First-principles data

With RPBE, we obtain for the (101) face of MgCuZn [No. 74] a H adsorption energy (RPBE) of -0.04 eV, a CO adsorption energy using the revised PBE functional of Hammer, Hansen and Nørskov of -0.51 eV and a difference in adsorption energy (H minus CO) calculated with the RPBE functional of 0.47 eV.
With RPBE, we obtain for the (111) face of fluorite-type cobalt disilicide [No. 225] a H adsorption energy (RPBE) of -0.38 eV, a N adsorption energy (RPBE) of 0.75 eV and a ΔE_H* − ΔE_N* (RPBE) of -1.13 eV.